formula & symmetry & functional & result \\
\hline
HfPd$_{2}$Cu & P4/mmm & DFT-r2SCAN & electrons per atom (filled shells, Hf 5d) 2.9; band centre from the Fermi level (filled shells, Hf 5d) -3.36 eV; electrons per atom (filled shells, Pd 4d) 9.2; band centre from the Fermi level (filled shells, Pd 4d) -3.88 eV; electrons per atom (filled shells, Cu 3d) 9.8; band centre from the Fermi level (filled shells, Cu 3d) -2.80 eV \\
LaCu$_{4}$P$_{3}$ & P4/mmm & DFT-r2SCAN & electrons per atom (filled shells, La 5d) 2.1; electrons per atom (filled shells, La 4f) 0.2; band centre from the Fermi level (filled shells, La 4f) -1.81 eV; electrons per atom (filled shells, Cu 3d) 9.7; band centre from the Fermi level (filled shells, Cu 3d) -3.46 eV; electrons per atom (filled shells, P 3p) 4.1 \\